Calculated properties

At the optB88-vdW level, monoclinic C14H24Ge2 in C2/m, monoclinic shows a calculated electronic band gap of 4.74 eV.

At the r2SCAN shifted to the HSE06 gap level, tetragonal PrNdCu2O2S2 in P4mm, tetragonal (remark: 4f levels left out) shows an E_onset (direct absorption, α = 1/μm) of 2.94 eV, a calculated optical absorption onset relative to Eg of 0.06 eV, an E_onset (direct absorption, α = 10/μm) of 3.70 eV, a direct optical absorption coefficient α at λ = 589 nm of 0.00 per μm and a η_max of an ideal 0.5 μm thick solar cell (direct transitions only) of 5.0 %.

According to r2SCAN meta-GGA, a (11-24)-oriented hexagonal ScVB4 surface in P6/mmm, hexagonal has a surface energy σ of 2.94 J m⁻².

At the r2SCAN meta-GGA level, orthorhombic Ca8MgAg2 in Immm, orthorhombic shows a per-atom electron population of the occupied Ag(4d) states of 9.9 and a band center ε_4d − EF of occupied Ag states of -5.20 eV.

At the r2SCAN+rVV10 level, amorphous Zr0.64Si0.36O2 (remark: a learned potential made the glass; this method failed its lab check; its conductivities tend to be low) shows a thermal conductivity (Allen-Feldman, 600 K) of 0.992 W/m-K.

At the r2SCAN meta-GGA level, Au2ZnSiS4 in I-42m shows a wavenumber of the lowest-lying optical phonon at the Brillouin zone centre (negative if imaginary) of -58.54 cm-1.

At the DFT-LDA level, cubic K2SnNbO6 in Fm-3m, cubic shows a formation energy of -2.32 eV atom⁻¹.

According to r2SCAN meta-GGA, tetragonal Sc2VNi9 in P4/mmm, tetragonal has a ρλ product along the least favorable axis of 25.8 ×10⁻¹⁶ Ω m² and a transport spin polarisation of -3 %.

At the HSE06 hybrid DFT level, the Zn–As complex (Zn_Ga–As_N) in wurtzite gallium nitride in P63mc, hexagonal (remark: As_N–Zn_Ga can rearrange into a lower defect) shows a total magnetic moment in charge state 0 of 1 μ_B and a total magnetic moment in charge state -1 of 0 μ_B.

According to r2SCAN+rVV10, monoclinic Y4AsPTe2 in P2/m, monoclinic has a shear modulus of elasticity of 49.4 GPa, an elastic modulus (E) of 122 GPa, a Poisson's ratio ν of 0.23, a ρ_calc of 5.68 g cm⁻³, a bulk modulus B of 76.6 GPa and an AU of 0.86.

According to r2SCAN meta-GGA, monoclinic CoRh3Sb4 in Pm, monoclinic has a main component Vzz of the EFG tensor at Co of -0.92 ×10²¹ V/m², a η of the EFG at Co of 0.67, an absolute value of eQV_zz/h at the cobalt nucleus of 9.38 MHz and a maximum cobalt nuclear quadrupole resonance (NQR) frequency of 1.91 MHz.

At the HSE06 hybrid DFT level, rhombohedral Ba2SrMn2O8 in R-3m, rhombohedral shows a calculated electronic band gap of 3.40 eV.

At the r2SCAN meta-GGA level, Y4NiPt3 in Pmm2 shows a main component Vzz of the EFG tensor at Ni of -2.95 ×10²¹ V/m², a η of the EFG at Ni of 0.58, an absolute value of eQV_zz/h at the nickel nucleus of 11.5 MHz and a maximum nickel nuclear quadrupole resonance (NQR) frequency of 6.09 MHz.

At the r2SCAN shifted to the HSE06 gap level, orthorhombic Ga5P3Se2S in Pmm2, orthorhombic shows a calculated optical absorption onset relative to Eg of 0.43 eV, an E_onset (direct absorption, α = 10/μm) of 3.55 eV, a direct optical absorption coefficient α at λ = 589 nm of 0.00 per μm and a η_max of an ideal 0.5 μm thick solar cell (direct transitions only) of 8.1 %.

At the r2SCAN+U and HSE06 level, NaMnCl3 in R-3 shows a wavenumber of the most intense infrared band of 196 cm-1, a highest infrared intensity among the vibrational modes of 339 km/mol, a sum of infrared (IR) band intensities of 794 km/mol and a highest longitudinal-optic (LO) polar mode frequency of 279 cm-1.

At the SG4 level, tetragonal MnGaSi in I4/mmm, tetragonal shows a DOS near EF (about ±0.4 eV) of 0.641 states/eV per atom.

At the r2SCAN + spin-orbit coupling level, TiNiSi in F-43m shows a VB spin splitting of 0.00 meV and a spin splitting ΔCB of 0.00 meV.

According to r2SCAN meta-GGA, monoclinic Bi2ZnF8 in C2/m, monoclinic has a wavenumber of the most intense infrared band of 133 cm-1, a highest infrared intensity among the vibrational modes of 760 km/mol, a sum of infrared (IR) band intensities of 4108 km/mol and a highest longitudinal-optic (LO) polar mode frequency of 576 cm-1.

At the HSE06 hybrid DFT level, tetragonal Cs2TeO2F4 in I4/mmm, tetragonal (P = 1 GPa) shows a calculated electronic band gap of 5.33 eV.

At the HSE06 hybrid DFT level, the N–F complex (N_O–F_O) in orthorhombic disilicon dinitride oxide in Cmc21, orthorhombic (remark: F_O–N_O(-2) has rearranged away from the named sites) shows an Eb ((F_O–N_O)^{2-} formed from F_O^{1-} + N_O^{1-}, energy released on pairing) of -0.41 eV.

According to r2SCAN+rVV10, amorphous Al0.67Mg0.24Si0.09O1.43 (remark: a learned potential made the glass) has a volumetric mass density of 3.017 g cm⁻³, an elastic modulus (E) of 137.826 GPa, an average cation coordination number of 4.510, an average bond distance of 1.846 Å and an E_form of -3.142 eV atom⁻¹.

According to HSE06 + spin-orbit coupling, p-type carriers in tetragonal NaAlSe2 in I4/mcm, tetragonal has a (S²σ/τ)_max at T = 300 K of 21 ×10¹⁰ W/(m K² s), a (S²σ/τ)_max at T = 600 K of 47 ×10¹⁰ W/(m K² s) and a (S²σ/τ)_max at T = 900 K of 63 ×10¹⁰ W/(m K² s).

At the r2SCAN meta-GGA level, monoclinic bismuth titanate shows a bulk modulus B of 83.1 GPa.

At the HSE06 hybrid DFT level, triclinic C22H22O4 in P-1, triclinic shows a calculated electronic band gap of 2.97 eV.

At the r2SCAN meta-GGA level, tetragonal ZrTi2Pt4Sb4 in I-42m, tetragonal shows a highest longitudinal-optic (LO) polar mode frequency of 265 cm-1.

According to HISS, Ba2CuO3 in Immm has a calculated electronic band gap of 0.00 eV.

According to Hartree-Fock, orthorhombic InGa3Al2N6 in C222, orthorhombic has a calculated lowest direct bandgap of 10.45 eV.

According to r2SCAN+U, rhombohedral CsNpBr6 in R-3m, rhombohedral has an average Cs Bader charge of 0.89 e, an average Np Bader charge of 2.17 e and an average Br Bader charge of -0.51 e.

According to HSE06 + spin-orbit coupling, holes in Au2B2SeS3 in C2 has a Seebeck coefficient (1e+18 cm⁻³ doping, 900 K) of 661 uV/K, a Seebeck coefficient (1e+19 cm⁻³ doping, 900 K) of 464 uV/K, a Seebeck coefficient (1e+20 cm⁻³ doping, 900 K) of 281 uV/K and a Seebeck coefficient (1e+21 cm⁻³ doping, 900 K) of 146 uV/K.

At the r2SCAN meta-GGA level, Ruddlesden–Popper bilayer strontium ruthenate in I4/mmm, tetragonal shows a pressure shift rate of the highest-frequency vibrational mode of 5.2 cm-1/GPa, a Gruneisen parameter of the highest phonon mode of 1.34, a minimum of −∂ln ωi/∂ln V over modes with ωi ≥ 50 cm-1 of 0.55 and a bulk modulus of 157 GPa.

According to r2SCAN meta-GGA, orthorhombic ordered Ta0.5Nb0.5FeB in Amm2, orthorhombic has a shear modulus of elasticity of 147 GPa, an elastic modulus (E) of 364 GPa, a Poisson's ratio ν of 0.24, a ρ_calc of 9.80 g cm⁻³, a bulk modulus B of 232 GPa and an AU of 0.27.

At the SOGGA level, Ag2InBr5 in Cmcm shows a calculated electronic band gap of 0.54 eV.